Calculations on rhombohedral NiAuAl2 (#160) with PET-OMat-S (machine-learned potential) yield a formation energy of -0.17 eV per atom.

Calculations on tetragonal Pd3Zn4 (#139) with r²SCAN yield a volumetric mass density of 9.90 g/cc, an E_coh of 3.11 eV per atom and a DOS at the Fermi level of 0.284 per eV per atom.

With r2SCAN+rVV10 with HSE06 band edges, we obtain for the monoclinic La2Si2O7 (011)/TiO2 (112) [I4_1/amd] heterojunction, coincidence cell 2 a valence band offset E_v(film) − E_v(substrate) of 0.458 eV and a conduction band offset E_c(film) − E_c(substrate) of 3.81 eV.

Calculations on Mg6ZrO8 (Fm-3m) with PBEsol yield a Hill shear modulus of 93.03 GPa, a polycrystalline Young's modulus (Hill) of 226.1 GPa, a C11 of 221.7 GPa, a C12 of 87.72 GPa and a C44 of 115.9 GPa.